Simulation summary

formula	symmetry	system	method	remark	result
Si	I-43m	-	r²SCAN	signs depend on the cell's orientation	piezoelectric strain coefficient (d14) 0.0 pC/N
Al2O3	Pbcn	interstitial Al	HSE06	further charges may be stable	transition level above valence band (+3/+2) 4.75 eV; transition level below conduction band (+3/+2) 2.74 eV; transition level above valence band (+2/+1) 5.45 eV; transition level below conduction band (+2/+1) 2.04 eV; transition level above valence band (+1/0) 7.45 eV; transition level below conduction band (+1/0) 0.04 eV